Calculated properties

1. MgO3V (Cmcm): HISS (remark: without LO-TO splitting) ω_max(Γ) 1047 1/cm
2. N2Sc3Y (P6_3/mmc), at 2 GPa: r²SCAN atomic volume 16.6 Å3/atom
3. ordered Sn0.25Ge0.5Si0.25 (I-42d), p-type transport: HSE06+SOC maximum S²σ/τ at 300 K for abs(S) ≥ 100 μV/K 6.5 ×10¹⁰ W/(m K² s), maximum S²σ/τ at 600 K for abs(S) ≥ 100 μV/K 26 ×10¹⁰ W/(m K² s), maximum S²σ/τ at 900 K for abs(S) ≥ 100 μV/K 55 ×10¹⁰ W/(m K² s)
4. Cmcm VB(010) on Ia-3 Gd2O3(110): r²SCAN+rVV10 shortest nearest-neighbor distance across the interface 1.81 Å, dipole potential step across the interface 2.51 eV
5. amorphous Al2O3, F on O's site, mean over sites, Fermi level at the valence band's top, against F2 molecules and O2 molecules: HSE06 (remark: this method failed its lab check; a learned potential made the glass; the carrier often lies away from the defect) formation energy in charge state -1 6.84 eV
6. Sn6V6Y (P6/mmm): r²SCAN+rVV10 elastic shear modulus 91.5 GPa, Young's modulus E 223 GPa
7. MoO3 (Cmcm): r²SCAN+SOC undoped Seebeck coefficient at 900 K -524 μV K⁻¹
8. Ce5Cm3N8 (R-3m): r²SCAN mean Bader atomic volume of cerium 17.8 Å3, average Bader volume of Cm 18.2 Å3, mean Bader atomic volume of nitrogen 14.5 Å3
9. ordered In0.5Al0.5P (I-42d): HISS+SOC atomic volume 22.5 Å3/atom
10. S5SeTiZr2 (Cm): PBE0 strong-absorption onset (α = 10 μm⁻¹) 2.515 eV, optical reflectance for 589 nm light 30.35 %, optical constant n at 589 nm 3.454, extinction coefficient at 589 nm 0.021, optical constant n at 193 nm 2.423, extinction coefficient at 193 nm 1.528
11. Mo3Sc2Si4 (Pnma): r²SCAN (remark: metallic, and in good metals electrons carry most of the heat) Pugh's ratio B/G 1.62, longitudinal elastic wave velocity (v_l) 7.47 km/s, transverse wave speed c_T 4.35 km/s, Debye-averaged speed of sound 4.83 km/s, Θ_D 576 K, lower limit of lattice thermal conductivity 1.4 W/mK
12. Ti2Pd2AlSb (I-42d): r²SCAN CBM effective mass 1.10 m₀
13. BaFMnSb (P4/nmm): r²SCAN+rVV10 atomic volume 24.2 Å3/atom
14. CeCl8CuLi2 (P-1): r²SCAN+rVV10 magnetization M 0.00 μB per atom
15. Sb3Ti2Zr3 (P6_3/mcm): r²SCAN Fermi-level DOS including spin-orbit effects 0.92 per eV per atom
16. film of Bi2O3 (11-1) on t-ZrO2 (101): r²SCAN+rVV10 work of separation 1.05 J/m², shortest nearest-neighbor distance across the interface 2.04 Å, dipole potential step across the interface -1.14 eV